Q: What does r²SCAN give for Ti2Cr4Al3C3 (space group C2/c)?
A: The maximum integrated spin magnetization within an atomic sphere is 1.31 μB and the energy difference E_non-AM − EAM between the most stable non-altermagnetic and altermagnetic orders is -91 meV per magnetic atom.

Task: estimate the r²SCAN result for CaCoOS (space group #186) (at 600 K).
Answer: median phonon MFP for thermal transport 11 nm, median phonon group velocity (heat-carrying modes) 2.9 km/s and median τph (heat carriers) 3.6 ps